First-principles data

Compound  Symmetry  Method  Sommerfeld constant [mJ/(mol K²)]
O3Ti2  Immm, orthorhombic  PBEsol+DMFT  8.225